Calculated properties

Within HSE06 with spin–orbit coupling, Ruddlesden-Popper Ba4Zr3S10 (I4/mmm) is found to have a undoped conductivity over relaxation time (a, 600 K) of 0.00021 ×10¹⁸ per Ω m s and a undoped conductivity over relaxation time (a, 900 K) of 0.016 ×10¹⁸ per Ω m s. Within r2SCAN meta-GGA, CuGaAl (F-43m) is found to have a states at the Fermi level of 0.25 per eV per atom. Cd2As3I (C2/c) was studied in r2SCAN+rVV10, where its rms displacement along one axis at 298 K (Cd) equals 0.136 Å, its rms displacement along one axis at 298 K (As) equals 0.102 Å and its rms displacement along one axis at 298 K (I) equals 0.141 Å. A Li-on-Sr substitution (Li_Sr) in strontium titanium trioxide (P4mm) was studied in HSE06 hybrid DFT (remark: By its imaginary polar vibration the perfect crystal would distort at 0 K, and these numbers are for the undistorted form), where its transition level above valence band (+1/-1) equals 0.56 eV and its transition level below conduction band (+1/-1) equals 2.80 eV. Within r2SCAN meta-GGA, MgHf2Mo (P4/mmm) is found to have a field gradient Vzz (Mg) of -0.41 ×10²¹ V/m², a field gradient's asymmetry (Mg) of 0.00, a quadrupole coupling size (Mg) of 1.98 MHz, a highest NQR line (Mg) of 0.595 MHz, a field gradient Vzz (Hf) of 11.8 ×10²¹ V/m² and a field gradient's asymmetry (Hf) of 0.00. Within HSE06 with spin–orbit coupling, conduction-band electrons in In2AlN3 (Cmc21) is found to have a highest power factor over relaxation time (300 K) of 1.7 ×10¹⁰ W/(m K² s), a highest power factor over relaxation time (600 K) of 4.7 ×10¹⁰ W/(m K² s) and a highest power factor over relaxation time (900 K) of 8.5 ×10¹⁰ W/(m K² s). Conduction-band electrons in SrLaScO4 (Cmc21) was studied in HSE06 with spin–orbit coupling, where its highest power factor over relaxation time (with a coefficient of at least 100 microvolt per K, 300 K) equals 6.5 ×10¹⁰ W/(m K² s) and its highest power factor over relaxation time (with a coefficient of at least 100 microvolt per K, 600 K) equals 23 ×10¹⁰ W/(m K² s). Ba3Rh2O9 (R-3c) was studied in r2SCAN meta-GGA, where its rms displacement along one axis at 298 K (Ba) equals 0.094 Å, its rms displacement along one axis at 298 K (Rh) equals 0.074 Å and its rms displacement along one axis at 298 K (O) equals 0.098 Å. LiAgGa2S4 (Pmn21) was studied in r2SCAN meta-GGA, where its volume equals 20.7 Å³/atom. CuCoMnSe3 (P21/m) was studied in r2SCAN+rVV10, where its states at the Fermi level per eV per atom of its element (Cu 3d) equals 0.29, its states at the Fermi level per eV per atom of its element (Co 3d) equals 0.46, its states at the Fermi level per eV per atom of its element (Mn 3d) equals 0.16 and its states at the Fermi level per eV per atom of its element (Se 4p) equals 0.31. MgScZr2 (Pmm2) was studied in DFT-LDA, where its volume equals 21.6 Å³/atom. Within HSE06 hybrid DFT, Mg2SnSe4 (Fd-3m) is found to have a calculated smallest direct gap of 0.499 eV. Ca2LaMg5 (I4/mmm) was studied in r2SCAN meta-GGA, where its mean Bader charge (Ca) equals 1.20 e, its mean Bader charge (La) equals 0.37 e and its mean Bader charge (Mg) equals -0.56 e. Rb2TcF6 (P-3m1) was studied in r2SCAN shifted to the HSE06 gap, where its refractive index at 589 nm (across c) equals 1.56 and its refractive index at 589 nm (along c) equals 1.54. Within HSE06 hybrid DFT, TlPbZrTaO6 (R3m) is found to have a net moment of 0.00 μB/atom. Within r2SCANh, CaZnTi2O6 (P42mc) is found to have an electronic permittivity of 5.49, a lowest optical vibration at Γ of 58 cm⁻¹ and a highest vibration at Γ, with the longitudinal shift of 800 cm⁻¹. Within OFR2, Sr2RuNbO6 (Fm-3m) is found to have a density of states within about 0.4 eV of the Fermi level of 0.304 states/eV per atom, a spin polarisation near the Fermi level of -53.98 % and a largest spin moment on one atom of 0.760 μB. Within r2SCAN+rVV10, Rb2AgNbS4 (Fddd) is found to have an energy above hull of 0.0 meV/atom, a cohesive energy of 4.18 eV/atom and a density of 3.59 g/cm³. Within r2SCAN+rVV10 with HSE06 band edges, CaIr2P2 (10-10) [P3221] contacted by Ho (10-11) [P63/mmc] (remark: this method failed a lab check: a barrier's change between two metals on one substrate; 4f levels left out) is found to have an electron barrier of 0.39 eV and a hole barrier of 0.28 eV. Mg3ZnTe4 (Pmn21) was studied in HSE06 hybrid DFT, where its calculated least direct gap equals 2.98 eV and its calculated band gap with spin-orbit coupling equals 2.69 eV. Within r2SCAN+rVV10, the (110) surface of Ta8Cr (I4/mmm) (6.9 Å film) is found to have a work function of 4.98 eV. Mg4Pt15Zn (P4/mmm) was studied in r2SCAN meta-GGA, where its wavelength (dip in reflectance) equals 610 nm and its reflectance (dip in reflectance) equals 62 %. sphene (calcium titanosilicate) (C2/c) was studied in B3PW91, where its calculated band gap equals 4.97 eV. Within r2SCAN meta-GGA, Sc2HfNi3 (Cmmm) (remark: metallic, and in good metals electrons carry most of the heat) is found to have a bulk over shear modulus of 2.75, a longitudinal sound speed of 4.86 km/s, a transverse sound speed of 2.40 km/s, a mean sound speed of 2.70 km/s, a Debye temperature of 320 K and a minimum lattice thermal conductivity of 0.86 W/(m K). Within r2SCAN meta-GGA, RbZn2GaSe3S (C2/c) is found to have a density of 4.49 g/cm³, an energy above competing phases of 23 meV/atom and a cohesive energy of 3.14 eV/atom. Within r2SCAN meta-GGA, Dy5Ho3N8 (R-3m) (remark: 4f levels left out) is found to have an energy above hull of 2 meV/atom and a density of 10.18 g/cm³. Pb8Ti8O23 (Pm) was studied in r2SCAN+U, where its density equals 7.68 g/cm³ and its energy above competing phases equals 69 meV/atom. Ca2PtO4 (Pbca) was studied in r2SCAN meta-GGA, where its energy above hull equals 36 meV/atom, its cohesive energy equals 5.21 eV/atom, its density equals 6.35 g/cm³ and its formation energy with spin-orbit coupling equals -2.189 eV/atom. Sn3In2Se6 (P-31m) was studied in r2SCAN meta-GGA, where its density of states within about 0.4 eV of the Fermi level equals 0.179 states/eV per atom. V(SeO3)2 (P21/c) was studied in r2SCAN+U, where its mean electron mass equals 2.20 m_e. Ra4TeSe3 (Pmmm) was studied in r2SCAN+rVV10, where its distance to the next valence band equals 0.00 eV. GaSnSb (P-3m1) (+1.5% uniaxial strain along [1-100]) was studied in HSE06 hybrid DFT, where its energy relative to the unstrained cell equals 1.534 meV/atom and its uniaxial stress, positive in tension equals 1.054 GPa.